Task: estimate the DFT-r2SCAN result for Ir₅CrMg₂B₂ (No. 127).
Answer: unit-cell volume 258.8 Å³, number of formula units Z 2 and volume per atom 12.94 Å³